| Compound | Method | Segregation energy at the most favorable site [eV] | Solute relaxation volume [Å^3] |
|---|---|---|---|
| F in Cu at 600 K | r2SCAN | -1.23 | 0.606 |